Simulation summary

Crystal & Space group & System & Functional & Remark & Result & measured \\
\hline
FeP2O7 & No. 4 & - & r2SCAN+U & - & distance to the next valence band of its spin 0.12 eV & - \\
orthorhombic LaYO3 & No. 62 & - & an estimate of Ce³⁺'s light (r2SCAN+U ΔSCF and a learned potential's force constants) & - & estimated Stokes shift of Ce³⁺ 0.34 eV; estimated width of each of Ce³⁺'s two emission bands at 300 K 229 meV & - \\
Rb5GaCl6 & C2/m & - & r2SCAN+rVV10 & - & electron mass (at 4° from a) 1.1 m_e; electron mass (along b) 1.2 m_e; electron mass (at 4° from the normal to the ab plane) 2.3 m_e & - \\
TiRu2Pt2Al3 & P4mm & - & DFT-PBEsol & - & density of states within about 0.2 eV of the Fermi level 0.306 states/eV per atom; shear modulus (Hill average) 93.66 GPa; Young's modulus (Hill average) 245.3 GPa; elastic constant C11 303.2 GPa; elastic constant C12 198.3 GPa; elastic constant C13 134.9 GPa & - \\
Nb4Ru5Zn & P4/mmm & - & DFT (r2SCAN) & - & mean Bader charge (Nb) 1.20 e; mean Bader charge (Ru) -1.01 e; mean Bader charge (Zn) 0.23 e & - \\
CrNbCN & No. 160 & - & TM & - & magnetic moment 0.49 μB per atom & - \\
Ni4ZnB & No. 71 & - & DFT (r2SCAN) & - & quadrupole coupling size (B) 0.428 MHz; highest NQR line (B) 0.216 MHz & - \\
rock-salt GaN & - & -1% uniaxial strain along [001] & HSE06+BSE & - & refractive index at 589 nm with excitons 2.818 & unstrained GaN (wurtzite, P63mc): refractive index = 2.5 (298 K, near band gap energy) \\
Ba2AgSn & No. 11 & - & DFT (r2SCAN) & - & plasma frequency 2.04 eV; rms Fermi velocity 3.08 ×10⁵ m/s; resistivity times mean free path 38.9 ×10⁻¹⁶ Ω m²; lowest plasma frequency 1.52 eV; highest plasma frequency 2.74 eV; resistivity times mean free path along best axis 21.6 ×10⁻¹⁶ Ω m² & - \\
Cr3RuN & No. 221 & - & DFT (r2SCAN) & - & permittivity at 633 nm (ε1) -7.8; permittivity at 633 nm (ε2) 31 & - \\
Rb3Pt2O6 & No. 148 & - & DFT (r2SCAN) & - & magnetic moment 0.09 μB per atom & - \\
ordered La2Mg0.5Zn2.5 & No. 123 & - & DFT (r2SCAN) & - & permittivity at 633 nm (ε1) -13; permittivity at 633 nm (ε2) 21 & - \\
Pb2HoAl3O8 & Pn-3m & - & hybrid DFT (HSE06) & 4f levels left out & calculated least direct gap 4.39 eV & - \\
Ag5InF8(001) & No. 12 & top layer half a plane of Ag, then F, from the bulk band edges & hybrid DFT (HSE06) & - & surface electron affinity 5.17 eV & - \\
Rh2ZnSi & No. 225 & - & DFT (r2SCAN) & - & nearest neighbours (Rh–Si) 2.55 Å; nearest neighbours (Rh–Zn) 2.55 Å & - \\
La4Ni2In5 & P2/m & - & DFT (r2SCAN) & - & absorption of a small sphere in water (400 to 700 nm) 19 μm²/μm³; absorption of a small sphere in water (700 to 1350 nm) 5.4 μm²/μm³ & - \\
Ni76Si13Cu11 metallic glass & - & - & DFT (r2SCAN) & a learned potential made the glass & density 8.480 g/cm³; mean coordination 12.471; mean bond length 2.480 Å; formation energy -0.089 eV/atom & - \\
TaCu2In & No. 225 & +3% biaxial strain in the (110) plane & DFT (LDA) & - & density of states within about 0.2 eV of the Fermi level 0.536 states/eV per atom; mean Fermi velocity 3.149 10⁵ m/s & - \\
WFeC & No. 62 & - & DFT (r2SCAN) & the magnetic order is undecided & largest atomic moment 2.33 μB; magnetisation 0.00 T; size of the spin polarisation at Fermi level 0.00 %; lead of parallel spins over the best other order -0.1 meV per magnetic atom & - \\
FeCo6Ge & No. 187 & - & DFT (r2SCAN) & - & mean Bader charge (Fe) 0.29 e; mean Bader charge (Co) -0.03 e; mean Bader charge (Ge) -0.12 e & - \\
Zr4AlGe & No. 124 & - & DFT (r2SCAN) & - & shear modulus 73.6 GPa; Young's modulus 182 GPa; Poisson ratio 0.24; density 6.27 g/cm³; hydrostatic bulk modulus 114 GPa; universal anisotropy index 0.28 & - \\
K2HgSiSe4 & No. 121 & - & HLE16 & doubtful & electron effective mass 1.15 electron masses & - \\
IrSb(10-11) & No. 194 & top layer Ir, then Sb & DFT (r2SCAN) & - & work function 4.87 eV & - \\
Tl6AlGaPtO8 & F-43m & - & hybrid DFT (HSE06) & - & calculated smallest direct gap 1.677 eV; hole mass (harmonic mean over directions) 1.409 m_e & - \\
BaLa2Ga6 & No. 191 & - & DFT (r2SCAN) & - & elastic constant (C11) 135 GPa; elastic constant (C12) 33.8 GPa; elastic constant (C13) 28.3 GPa; elastic constant (C33) 101 GPa; elastic constant (C44) 43.2 GPa & - \\
Ti7O9N2 & No. 12 & - & r2SCAN, from the optical spectrum & - & plasma energy of the free electrons 2.93 eV & - \\
Ga2TeSe & - & sheet, two layers, turned 180°, Se over a hollow & DFT (LDA) & doubtful & ionization energy 5.02 eV & - \\
Cs3Nb2Br9 & P63/mmc & - & r2SCAN+rVV10 shifted to the HSE06 gap & - & calculated onset above band gap 0.03 eV; onset of direct absorption at 10 per μm 1.28 eV; direct absorption at 589 nm 1.4 per μm; efficiency of an ideal solar cell 0.5 μm thick by direct absorption 24.0 % & - \\
ZrNb3O6 & No. 148 & electron transport & r2SCAN+SOC & The undoped crystal's own electrons and holes change the coefficient by 10 μV/K or more up to 10¹⁸ per cm³ at 900 K, and the second set's often at heavier doping and lower temperature too. Those values hang on the gap, and on giving electrons and holes the same relaxation time. r2SCAN usually makes a gap too narrow. HSE06 gives these bands a gap of 1.93 eV & Seebeck coefficient at 600 K (doping 1e+18 per cm³) -762 μV/K; Seebeck coefficient at 600 K (doping 1e+19 per cm³) -563 μV/K; Seebeck coefficient at 600 K (doping 1e+20 per cm³) -364 μV/K; Seebeck coefficient at 600 K (doping 1e+21 per cm³) -158 μV/K & - \\
CaMg2Cu & No. 63 & - & DFT (r2SCAN) & - & bulk modulus 41 GPa & - \\
Cs2PtO2 & No. 139 & - & r2SCAN+rVV10 & - & sizes of spin moments (with spin-orbit coupling, Pt) 0.67 μB; sizes of spin moments (with spin-orbit coupling, O) 0.44 μB & - \\
MgScInCl6 & No. 163 & - & r2SCAN+rVV10 & - & field gradient's asymmetry (In) 0.00; quadrupole coupling size (In) 31.9 MHz; highest NQR line (In) 5.32 MHz; field gradient Vzz (Cl) -5.35 ×10²¹ V/m²; field gradient's asymmetry (Cl) 0.37; quadrupole coupling size (Cl) 10.6 MHz & - \\